DFT results

Task: estimate the r2SCAN result for olivine-type Mg$_2$GeSe$_4$.
Answer: conventional cell volume 670.3 Å³, number of formula units Z 4 and volume per atom 23.94 Å³

Task: estimate the r2SCAN+U+rVV10 result for FeTiO$_3$Br (Pmm2, orthorhombic).
Answer: unit-cell volume (Z = 1) 87.36 Å³

Task: estimate the r2SCAN result for β-quartz silicon(IV) oxide.
Answer: volume of the unit cell 122.9 Å³, number of formula units Z 3 and volume per atom 13.65 Å³

Q: What does PET-OMAD-S (machine-learned potential) give for Mg$_2$Cd$_2$TeSe$_3$ (Cm, monoclinic)?
A: The volume of the conventional unit cell is 917.3 Å³ and the number of atoms in the cell is 32.

Q: What does PBE give for Ti$_9$N (C2/m, monoclinic)?
A: The unit cell volume is 321.4 Å³ and the number of atoms in the cell is 20.

Q: What does HSE06 give for NiAs-type magnesium selenide (P6$_3$/mmc, hexagonal)?
A: The volume of the unit cell (Z = 2) is 81.51 Å³.

Task: estimate the HSE06 result for Rb$_2$HgGeSe$_4$ (I$\bar{4}$2m, tetragonal).
Answer: cell volume V (Z = 2) 491.8 Å³

Q: What does PBEsol give for Ga$_4$AlP$_3$NSb (Cm, monoclinic)?
A: The unit cell volume is 387.3 Å³ and the number of formula units Z is 2.

Task: estimate the HSE06 result for SrNiSi (P4/nmm, tetragonal).
Answer: conventional cell volume 141.2 Å³, number of atoms in the cell 6 and volume per atom 23.53 Å³

Task: estimate the HSE06 result for La$_5$YAu$_4$Ag$_2$ (I4mm, tetragonal).
Answer: unit cell volume (Z = 2) 644.2 Å³

Task: estimate the PBE result for W$_2$Os$_5$AlB$_2$ (P4/mbm, tetragonal).
Answer: cell volume 256.6 Å³ and number of formula units Z 2

Task: estimate the SevenNet-l3i5 (machine-learned potential) result for KLaHf$_2$O$_6$ (Pmm2, orthorhombic).
Answer: unit cell volume 141.4 Å³, number of formula units Z 1 and volume per atom 14.14 Å³

Q: What does PBEsol give for Nb$_6$SnBi (Pm$\bar{3}$, cubic)?
A: The cell volume is 147.7 Å³ and the number of atoms in the cell is 8.

Task: estimate the PET-OMAD-S (machine-learned potential) result for Ti$_2$HfC (P6$_3$/mmc, hexagonal).
Answer: volume of the conventional unit cell 120.1 Å³, number of atoms in the cell 8 and volume per atom 15.02 Å³

Q: What does PBEsol give for Nb$_2$S$_3$ (P2$_1$/m, monoclinic)?
A: The conventional cell volume (Z = 2) is 172.7 Å³ and the volume per atom is 17.27 Å³.

Q: What does PBEsol give for SrScGa (P4/nmm, tetragonal)?
A: The unit cell volume (Z = 2) is 166.0 Å³.